DFT results

Sn₅Ni₂Gd₄ (C2/m, No. 12) / PBE+U / cell volume V 530.9 Å³ / number of formula units Z 2
AlW (Cmm2) / DFT (PBEsol) / cell volume (Z = 6) 184.6 Å³
InAc₂Te (Cmcm, No. 63) / r2SCAN meta-GGA / conventional cell volume 598.4 Å³ / number of atoms in the cell 16
IrCu₈Ba₇Si₁₆O₄₈ (P1, No. 1) / HSE06 hybrid DFT / volume of the conventional unit cell (80 atoms) 1114 Å³
Ca₇Zr₈SbB₁₆O₄₈ (P-1, No. 2) / PBE0 / unit-cell volume 920.8 Å³ / number of atoms in the cell 80 / volume per atom 11.51 Å³
δ′-NbN (P63/mmc) / DFT (PBE) / unit cell volume (Z = 2) 42.85 Å³
Rh₃TiSc₂ (Cmmm, No. 65) / MACE-MPA-0 (machine-learned potential) / volume of the unit cell (12 atoms) 194.3 Å³ / volume per atom 16.19 Å³
Ga₂Al₂As₃Bi (Cmm2, No. 35) / GFN1-xTB (tight binding) / conventional cell volume 419.1 Å³ / number of atoms in the cell 16
Y₄Si₃ (I-43d, No. 220) / DFT-LDA / unit cell volume (28 atoms) 636.2 Å³
HfGe (Cmcm, No. 63) / r2SCAN meta-GGA / unit-cell volume (8 atoms) 144.6 Å³
diyttrium tritelluride (Fddd, No. 70) / r2SCAN meta-GGA / cell volume 2834 Å³ / number of atoms in the cell 80
TlNa₃Te₃ (Pm-3m, No. 221) / DFT (PBE) / volume of the conventional unit cell 251.4 Å³ / number of formula units Z 1
PtNbSTe₃ (P3m1, No. 156) / r2SCAN+rVV10 / unit-cell volume (6 atoms) 154.6 Å³ / volume per atom 25.77 Å³
Zn₂SrSiAs (I4mm, No. 107) / DFT-LDA / cell volume (10 atoms) 191.0 Å³
Ge₄C (I-4m2, No. 119) / GFN1-xTB (tight binding) / volume of the conventional unit cell (Z = 4) 384.6 Å³
PdIn2 (I4/mcm) / MACE-MPA-0 (machine-learned potential) / unit-cell volume 253.5 Å³ / number of formula units Z 4